DFT results

We ran r²SCAN+rVV10 on Ta$_5$W (space group #12) and found that its bulk modulus B$_0$ is 221 GPa.

We ran r²SCAN+rVV10 with HSE06 band edges on a vacancy on the Sb sublattice (V$_{Sb}$) in CaZn$_2$Sb$_2$ (space group #164) (remark: further charges may be stable) and found that its (-1/+1) charge transition level above the VBM is 0.05 eV, its (-1/+1) charge transition level below the CBM is 0.45 eV, its (-2/-1) charge transition level above the VBM is 0.31 eV, its (-2/-1) charge transition level below the CBM is 0.20 eV, its (-3/-2) charge transition level above the VBM is 0.46 eV and its (-3/-2) charge transition level below the CBM is 0.04 eV.

We ran r²SCAN+rVV10 on HgCdSe$_2$ (space group #115) and found that its mean onsite force constant of the mercury atoms is 67 N/m, its mean onsite force constant of the cadmium atoms is 87 N/m and its mean onsite force constant of the selenium atoms is 113 N/m.

When TiNbMoCo (space group F-43m) is calculated with DFT-r2SCAN, the magnetic moment is 0.00 μB/atom.

We ran r²SCAN+rVV10 on rhombohedral HgIn2ThI6 (space group R3, rhombohedral) and found that its number of electrons in occupied 5d states per Hg atom is 10, its normalized first moment of the occupied Hg 5d projected density of states about the VBM is -5.14 eV, its number of electrons in occupied 5s states per In atom is 1.9, its normalized first moment of the occupied In 5s projected density of states about the VBM is -3.03 eV, its number of electrons in occupied 5p states per In atom is 1.0 and its number of electrons in occupied 6d states per Th atom is 2.3.

When As migration by the interstitial mechanism in Si (diamond-cubic, charge +1) is calculated with CCSD(T) embedded in RPA+ (remark: In r2SCAN a form with the displaced host atom further from the guest, or the host further rearranged, lies up to 0.1 eV below the lowest compact form; In this method r2SCAN's two structures are level within 0.03 eV, so they probably aren't its own minimum and saddle, and its own barrier may be higher), the migration energy for three-dimensional diffusion is 0.05 eV.

We ran DFT-r2SCAN on VMnRhIr (space group #47) and found that its shear modulus G is 107 GPa, its modulus of elasticity in tension is 273 GPa, its Poisson's coefficient ν is 0.28, its mass density is 12.3 g/cm3, its bulk modulus −V(∂P/∂V) is 207 GPa and its universal elastic anisotropy (A$_U$) is 0.75.

We ran linear response in r²SCAN on Cu2Ag7 (space group I4/mmm) and found that its r2SCAN electron-phonon coupling constant λ including any spin-orbit correction is 0.17.

When PbVI$_4$ (space group #12) is calculated with r²SCAN+U+rVV10, the magnetic Curie temperature is 7.3 K, the T$_{ord}$ (mean field) is 32 K, the Curie–Weiss temperature is 32 K and the magnon band width is 11 meV.

When vanadium incorporated on the In sublattice in brownmillerite-type Sr$_2$In$_2$O$_5$ (Wyckoff position 4b at (0.25, 0.56, 0.03), most favourable chemical potential limit for the defect) is calculated with r²SCAN with HSE06 band edges (remark: further charges may be stable), the formation energy at the VBM for charge state +2 is -2.79 eV.

We ran DFT-r2SCAN on MnPt3Zn2 (space group P4/mmm) and found that its shear modulus G is 73.7 GPa, its modulus of elasticity in tension is 196 GPa, its Poisson's coefficient ν is 0.33, its mass density is 14.9 g/cm3, its bulk modulus −V(∂P/∂V) is 191 GPa and its universal elastic anisotropy (A$_U$) is 0.83.

We ran a dielectric-dependent hybrid with spin–orbit coupling on β-Ga2O3/β-Al0.5In0.25Ga1.25O3 on β-Ga2O3(001) (remark: this method failed a lab check: barrier for holes) and found that its valence band step from the second layer to the first layer is -0.0669 eV.

When La$_2$Pt$_4$InSb$_3$ (space group #115) is calculated with DFT-r2SCAN, the unscreened free-carrier plasma energy ħω_p is 4.17 eV, the minimum Drude plasma frequency over polarization directions is 3.58 eV, the energy of the lowest-lying plasmon is 12.74 eV, the solar absorptance α$_s$ (opaque) is 47 %, the daylight transmittance of a 10 nm film is 28 % and the width of the energy range where the principal components of Re ε differ in sign is 0.00 eV.

We ran DFT-HSE06 on CaTiO2 (space group P63/mmc) (temperature: 300) and found that its κ$_L$ along c at 300 K (HSE06, phonon BTE) is 25.37 W m-1 K-1 and its HSE06 gain in phonon thermal conductivity at 300 K on removing isotope scattering is 5.0 %.

When MnFe5Al4 (space group Pmmm) is calculated with DFT-r2SCAN, the maximum local moment m$_{max}$ is 3.49 μ_B, the volume magnetization μ$_{0M}$ is 0.00 T and the Fermi-level spin polarization magnitude is 0.00 %.

We ran DFT-r2SCAN on Sc$_2$Ni$_2$Cu (space group #127) and found that its Sc 3d projected DOS at the Fermi level (states/eV per Sc atom) is 0.78, its Ni 3d projected DOS at the Fermi level (states/eV per Ni atom) is 0.37 and its Cu 3d projected DOS at the Fermi level (states/eV per Cu atom) is 0.10.

We ran DFT-r2SCAN on Sc$_3$Ir$_2$Ga$_9$ (space group #71) and found that its unscreened free-carrier plasma energy ħω_p is 2.99 eV, its minimum Drude plasma frequency over polarization directions is 2.75 eV, its energy of the lowest-lying plasmon is 15.45 eV, its solar absorptance α$_s$ (opaque) is 45 %, its daylight transmittance of a 10 nm film is 16 % and its width of the energy range where the principal components of Re ε differ in sign is 0.00 eV.

When FeB-type HfSi (space group Pnma) is calculated with HSE06 with spin–orbit coupling, the σ$_a$/τ (undoped, 300 K) is 110 ×10¹⁸ per Ω m s, the σ$_a$/τ (undoped, 600 K) is 110 ×10¹⁸ per Ω m s, the σ$_a$/τ (undoped, 900 K) is 120 ×10¹⁸ per Ω m s, the undoped conductivity σ along lattice vector b divided by scattering time τ at 300 K is 120 ×10¹⁸ per Ω m s, the undoped conductivity σ along lattice vector b divided by scattering time τ at 600 K is 120 ×10¹⁸ per Ω m s and the undoped conductivity σ along lattice vector b divided by scattering time τ at 900 K is 140 ×10¹⁸ per Ω m s.

We ran r²SCAN+rVV10 on CuSc$_2$Te$_2$F$_4$ (space group #12) and found that its mass density is 4.47 g/cm3, its energy above the convex hull of competing phases is 38 meV atom⁻¹, its cohesive energy is 5.13 eV/atom and its total density of states (TDOS) at E$_F$ is 0.20 per eV per atom.

When BaZn$_2$As$_2$ (space group #70) is calculated with r²SCAN+rVV10, the number of electrons in occupied 5p states per Ba atom is 6.0, the normalized first moment of the occupied Ba 5p projected density of states about the VBM is -13.96 eV, the number of electrons in occupied 3d states per Zn atom is 10, the normalized first moment of the occupied Zn 3d projected density of states about the VBM is -7.47 eV, the number of electrons in occupied 4s states per As atom is 1.8 and the normalized first moment of the occupied As 4s projected density of states about the VBM is -10.91 eV.

When Pt(100) on top of TlInSe$_2$(110) is calculated with r²SCAN+rVV10, the closest atomic contact across the interface is 2.41 Å and the interface dipole Δ is 2.17 eV.

We ran r²SCAN+rVV10 with HSE06 band edges on YTaO$_4$(001) on GaAs(110) and found that its valence band step from the substrate to the film is -3.99 eV and its conduction band step from the substrate to the film is 0.33 eV.

We ran PET-OMat-S (machine-learned potential) on CdMg3O4 (space group R-3m) and found that its lowest zone-center optical phonon frequency (negative if imaginary) is 104.8 cm-1.

When rhombohedral NiMnTi2O6 (space group R3, rhombohedral) is calculated with r²SCAN+U shifted to the HSE06 gap, the ordinary refractive index at 589 nm is 2.40 and the refractive index n in the crystallographic c direction at λ = 589 nm is 2.27.